C7H9AgF4O4S2 [P-1, no. 2] was studied in r2SCAN+rVV10, where its ratio of bulk modulus to shear modulus equals 2.91, its longitudinal acoustic velocity equals 3.26 km s⁻¹, its S-wave velocity VS equals 1.58 km s⁻¹, its average elastic wave velocity vm equals 1.78 km s⁻¹, its Debye temp. equals 241 K and its κph,min equals 0.74 W/m-K.

Within r2SCAN+rVV10, cesium rhodium telluride (CsRhTe2) [R-3m, no. 166] is found to have a me* in the ab plane of 0.22 mₑ and an electron mass parallel to the c-axis of 0.47 mₑ.

Electron transport in palladium sulfate (PdSO4) [C2/c, no. 15] was studied in HSE06 + spin-orbit coupling, where its Seebeck coefficient (1e+18 cm⁻³ doping, 600 K) equals -728 μV/K, its Seebeck coefficient (1e+19 cm⁻³ doping, 600 K) equals -530 μV/K, its Seebeck coefficient (1e+20 cm⁻³ doping, 600 K) equals -333 μV/K and its Seebeck coefficient (1e+21 cm⁻³ doping, 600 K) equals -144 μV/K.

Within r2SCAN shifted to the HSE06 gap, PbB12H12 [P31c, no. 159] is found to have an E_onset (direct absorption, α = 1/μm) of 5.23 eV, a computed blueshift of the absorption onset from the bandgap of 0.33 eV, an E_onset (direct absorption, α = 10/μm) of 5.45 eV, a direct optical absorption coefficient α at λ = 589 nm of 0.00 per μm and an ideal solar cell efficiency η (thickness L = 0.5 μm, direct absorption) of 0.0 %.